{"compound": "tetragonal TaIr5Al4", "space_group": "P4/mmm, no. 123", "method": "DFT (r2SCAN)", "unit cell volume [Å³]": 138.7, "number of atoms in the cell": 10}
{"compound": "Pt3Au2Cu", "space_group": "P-3m1", "method": "MACE-MPA-0 (machine-learned potential)", "unit cell volume [Å³]": 94.80, "number of formula units Z": 1}
{"compound": "tetragonal Ba2SnTiO6", "space_group": "P4/mmm, no. 123", "method": "DFT (PBEsol)", "unit cell volume (10 atoms) [Å³]": 134.0}
{"compound": "alpha-Fe2SiO4", "method": "hybrid DFT (HSE06)", "unit cell volume (Z = 4) [Å³]": 307.7}
{"compound": "hexagonal BaSrPH", "space_group": "P6_3mc, no. 186", "method": "PET-OMat-S+D3(BJ) (machine-learned potential)", "unit cell volume (8 atoms) [Å³]": 224.2}
{"compound": "tetragonal LiBiPd2O4", "space_group": "P4/nmm, no. 129", "method": "DFT (r2SCAN)", "unit cell volume [Å³]": 208.2, "number of atoms in the cell": 16}
{"compound": "triclinic Sr4Y2(Se2)(P2Se6)Se4", "space_group": "P1, no. 1", "method": "DFT (r2SCAN)", "unit cell volume [Å³]": 2449, "number of formula units Z": 4, "volume per atom [Å³]": 30.61}
{"compound": "cubic InNiSn", "space_group": "F-43m, no. 216", "method": "HSEsol", "unit cell volume (12 atoms) [Å³]": 226.0}